At the r2SCAN level, PbZn3S3Te (R3m) shows a cell volume (hexagonal axes) of 582.2 Å³ and a number of atoms in the cell of 24.
According to PBEsol, lithium chloride (LiCl) (Pm-3m) has a cell volume (2 atoms) of 33.61 Å³.
According to r2SCAN, Si3As4 (P31c) has a cell volume (28 atoms) of 651.9 Å³.
At the PBEsol level, In2GaAlO6 (Cm) shows a cell volume of 232.1 Å³, a number of atoms in the cell of 20 and a volume per atom of 11.61 Å³.
At the PBE level, TmAu (Cmcm) shows a cell volume of 184.8 Å³ and a number of formula units Z of 4.
According to SevenNet-0 (machine-learned potential), Mn2NiZn (P4/mmm) has a cell volume (4 atoms) of 52.02 Å³.
According to WC, In3AlN4 (Pm) has a cell volume of 115.2 Å³ and a number of atoms in the cell of 8.
According to PET-OMat-S (machine-learned potential), Ni3PdAl4Pb4 (P-43m) has a cell volume (12 atoms) of 235.2 Å³ and a volume per atom of 19.60 Å³.
At the r2SCAN level, Al2Ga3N4P (Imm2) shows a cell volume (Z = 2) of 250.5 Å³.
At the r2SCAN level, Ag5Cu3 (Pmm2) shows a cell volume (8 atoms) of 121.4 Å³ and a volume per atom of 15.18 Å³.
According to PBE, ZrHfN2 (P4/mmm) has a cell volume of 47.24 Å³, a number of atoms in the cell of 4 and a volume per atom of 11.81 Å³.
At the r²SCAN+D4 level, rock-salt NbC (Fm-3m) shows a cell volume (Z = 4) of 89.52 Å³ and a volume per atom of 11.19 Å³.
According to r2SCAN, TaW4 (I4/m) has a cell volume (10 atoms) of 162.4 Å³ and a volume per atom of 16.24 Å³.
At the r2SCAN level, zinc-blende ZnS (F-43m) shows a cell volume (8 atoms) of 156.6 Å³.
According to PET-MAD-S 1.6 (machine-learned potential), CsPbBrCl2 perovskite (P4/mmm) has a cell volume (Z = 1) of 191.6 Å³ and a volume per atom of 38.32 Å³.
At the r²SCAN+rVV10 level, Tb2MnVO8 (I-4m2) shows a cell volume of 316.6 Å³ and a number of atoms in the cell of 24.
At the r²SCAN+rVV10 level, Eu2GaI (P21/m) shows a cell volume (Z = 2) of 248.6 Å³.
At the HISS level, Sr2NiAuP2 (P-6m2) shows a cell volume of 128.7 Å³, a number of formula units Z of 1 and a volume per atom of 21.45 Å³.
According to PBEsol, Hf2ZrN (Cmmm) has a cell volume of 137.6 Å³, a number of formula units Z of 2 and a volume per atom of 17.20 Å³.
According to r2SCAN, FeNi6Al (P4/mmm) has a cell volume of 87.36 Å³ and a number of atoms in the cell of 8.
At the PET-OMAD-S (machine-learned potential) level, Ba2InTaO6 (P4/mmm) shows a cell volume of 143.0 Å³ and a number of atoms in the cell of 10.
According to CHGNet 0.3.0 (machine-learned potential), LaSc2BiO6 (R32) has a cell volume (hexagonal axes) of 402.5 Å³, a number of atoms in the cell of 30 and a volume per atom of 13.42 Å³.
At the r²SCAN+D3(BJ)-ATM level, MgSc2Se4 (I-42m) shows a cell volume of 403.5 Å³ and a number of formula units Z of 2.
According to PBEsol, WPt2 (Immm) has a cell volume (6 atoms) of 89.82 Å³.
At the SevenNet-l3i5 (machine-learned potential) level, Ru2Pt (Immm) shows a cell volume of 87.24 Å³ and a number of formula units Z of 2.
According to HSE06+D3, NaLiH6PtO6 (P3) has a cell volume of 120.5 Å³ and a number of formula units Z of 1.
According to r2SCAN, ZrTi3Rh6 (P21/m) has a cell volume of 300.2 Å³, a number of atoms in the cell of 20 and a volume per atom of 15.01 Å³.
At the r²SCAN+U+rVV10 level, FeO3 (C2/m) shows a cell volume of 215.5 Å³, a number of formula units Z of 4 and a volume per atom of 13.47 Å³.
According to r²SCAN-L, Mn3Si4 (I4/mmm) has a cell volume (Z = 2) of 153.2 Å³ and a volume per atom of 10.94 Å³.
According to r2SCAN, MgY2GeO6 (R-3) has a cell volume (hexagonal axes, 30 atoms) of 328.0 Å³ and a volume per atom of 10.93 Å³.
At the MACE-MPA-0 (machine-learned potential) level, Al4SnGeTe2 (I-4) shows a cell volume of 463.1 Å³, a number of formula units Z of 2 and a volume per atom of 28.94 Å³.
According to r2SCAN, divanadium hydride (V2H) (I41/amd) has a cell volume of 227.8 Å³ and a number of atoms in the cell of 24.